Simulation summary

[rev-vdW-DF2] Al3B3N5Sb in Cm: unit cell volume = 357.0 Å³, number of atoms in the cell = 24, volume per atom = 14.88 Å³
[r²SCAN] CaLa3Ru2 in P6/mmm: unit cell volume = 178.2 Å³, number of atoms in the cell = 6
[MACE-MPA-0 (machine-learned potential)] intermetallic Cd3HfRh8 in P3m1: unit cell volume = 196.1 Å³, number of atoms in the cell = 12, volume per atom = 16.34 Å³
[PET-OMat-S (machine-learned potential)] VNiP in F-43m: unit cell volume (Z = 4) = 161.7 Å³
[r2SCAN+U+rVV10] Mn6CdLi7Se7Br7 in P3: unit cell volume (Z = 1) = 716.8 Å³
[PBE] BiCsGeS4 in P2_1/c: volume of the conventional unit cell = 862.1 Å³, number of atoms in the cell = 28
[PBEsol] In3B4 in C2/m: cell volume = 2010 Å³, number of formula units Z = 18, volume per atom = 15.95 Å³
[SevenNet-l3i5 (machine-learned potential)] aluminum gallium tungsten oxide (Al5GaWO12) in P1: volume of the conventional unit cell (Z = 1) = 181.3 Å³
[r2SCAN+rVV10] sodium lutetium telluride (NaLuTe2) in P-3m1: cell volume V = 120.8 Å³, number of atoms in the cell = 4
[r2SCAN+rVV10] tantalum molybdenum telluride (TaMoTe4) in Pm: volume of the conventional unit cell = 156.8 Å³, number of formula units Z = 1
[HSE06+D3] cochromite (Cr2CoO4) (remark: D3 may have made this false): conventional cell volume (Z = 8) = 567.3 Å³
[r²SCAN] Pd3NaAsP5 in Cc: volume of the unit cell (80 atoms) = 1407 Å³
[r2SCAN+rVV10] intermetallic LuNi4Au in F-43m: volume of the unit cell = 316.6 Å³, number of formula units Z = 4, volume per atom = 13.19 Å³
[r²SCAN] ordered Zr0.75Ti0.25Sb in P-3m1: volume of the conventional unit cell (16 atoms) = 386.6 Å³
[PET-OMAD-S+D3(BJ) (machine-learned potential)] ordered AlSe0.75S0.25 in P3m1: cell volume V (8 atoms) = 180.2 Å³
[r2SCAN+D3(BJ)] Pt2HfS3Se3 in Cm: volume of the conventional unit cell (18 atoms) = 386.4 Å³
[SG4] Sn6Ge2Te3Se5 in I4/mmm: unit cell volume = 846.1 Å³, number of formula units Z = 2, volume per atom = 26.44 Å³
[r²SCAN] calcium platinum silicide (Ca2Pt3Si) in R-3m: unit-cell volume (hexagonal axes, 18 atoms) = 322.5 Å³
[OFR2] tantalum niobium cobalt germanide (TaNbCo2Ge2) in P-4m2: unit cell volume = 89.97 Å³, number of formula units Z = 1, volume per atom = 15.00 Å³
[r2SCAN+rVV10] C32H34Cl4O6W2 in P-1: unit-cell volume = 845.5 Å³, number of formula units Z = 1, volume per atom = 10.84 Å³
[r²SCAN] Sr3GeO5 in P-43m: conventional cell volume (9 atoms) = 149.2 Å³
[PET-OMat-S (machine-learned potential)] MnTe2 in Pa-3: unit cell volume (12 atoms) = 257.4 Å³
[r²SCAN] intermetallic LuPt2Al2 in P4/nmm: conventional cell volume = 177.6 Å³, number of atoms in the cell = 10
[PBEsol] CaMg2Sb2 in C2/m: unit cell volume = 278.6 Å³, number of atoms in the cell = 10
[SevenNet-l3i5 (machine-learned potential)] ordered Mg0.2Zn0.8S in R3m: cell volume (hexagonal axes) = 623.6 Å³, number of atoms in the cell = 30
[r²SCAN] ZnLaBO4 in I-4: unit cell volume = 166.0 Å³, number of formula units Z = 2
[PBEsol] BaGeP2Se8 in C2/m: volume of the unit cell = 594.2 Å³, number of formula units Z = 2, volume per atom = 24.76 Å³
[rigid-ion Morse (force field)] strontium zirconium titanium oxide (Sr2ZrTiO6) in I4/m: unit cell volume = 261.9 Å³, number of formula units Z = 2
[r²SCAN] strontium titanium nitride (SrTiN2) in P4/nmm: conventional cell volume (Z = 2) = 116.0 Å³, volume per atom = 14.50 Å³
[r²SCAN] intermetallic Ir2SnPb7 in Cm: volume of the unit cell (20 atoms) = 527.5 Å³, volume per atom = 26.37 Å³
[r²SCAN] yttrium copper oxide (YCu2O4) in I4_1/a: cell volume (Z = 4) = 304.2 Å³, volume per atom = 10.86 Å³
[LDA] InCdSbTe in R3m: unit cell volume (hexagonal axes) = 395.9 Å³, number of atoms in the cell = 12